Computed values

GaSnSe (#166) by r²SCAN+rVV10 → energy above hull 189 meV/atom, cohesive energy 3.33 eV/atom, states at Fermi level 0.20 per eV per atom, unenhanced Sommerfeld coefficient 1.44 mJ/(mol K²), density 5.26 g/cm³, formation energy with spin-orbit coupling -0.262 eV/atom
Ni$_{2}$IrB (#63) by r2SCAN → energy above hull 38 meV/atom, cohesive energy 5.83 eV/atom, states at Fermi level 0.80 per eV per atom, unenhanced Sommerfeld coefficient 7.56 mJ/(mol K²), density 13.05 g/cm³, formation energy with spin-orbit coupling -0.178 eV/atom
Mg$_{3}$ZnIn (#12) by r2SCAN → energy above hull 62 meV/atom, cohesive energy 1.87 eV/atom, states at Fermi level 0.33 per eV per atom, unenhanced Sommerfeld coefficient 3.90 mJ/(mol K²), density 4.06 g/cm³
La2IrGa7 (P-4m2) by r2SCAN → energy above hull 85 meV/atom, cohesive energy 4.11 eV/atom, states at Fermi level 0.37 per eV per atom, unenhanced Sommerfeld coefficient 8.8 mJ/(mol K²), density 8.06 g/cm³, formation energy with spin-orbit coupling -0.620 eV/atom
Sr$_{2}$Pd$_{3}$CuGe$_{4}$ (#115) by r2SCAN → energy above hull 8 meV/atom, cohesive energy 4.17 eV/atom, states at Fermi level 0.48 per eV per atom, unenhanced Sommerfeld coefficient 11.4 mJ/(mol K²), density 7.20 g/cm³
NiCrN2 (I-42d) by r2SCAN → energy above hull 106 meV/atom, cohesive energy 4.76 eV/atom, states at Fermi level 0.28 per eV per atom, unenhanced Sommerfeld coefficient 2.64 mJ/(mol K²), density 5.60 g/cm³
V$_{12}$PtGe$_{3}$ (#47) by r2SCAN → energy above hull 1 meV/atom, cohesive energy 5.00 eV/atom, states at Fermi level 1.03 per eV per atom, unenhanced Sommerfeld coefficient 38.9 mJ/(mol K²), density 7.95 g/cm³, formation energy with spin-orbit coupling -0.414 eV/atom
ErTl$_{3}$ (#221) by r2SCAN (remark: 4f levels left out) → energy above hull 0.0 meV/atom, states at Fermi level 0.47 per eV per atom, unenhanced Sommerfeld coefficient 4.40 mJ/(mol K²), density 12.46 g/cm³, formation energy with spin-orbit coupling -0.287 eV/atom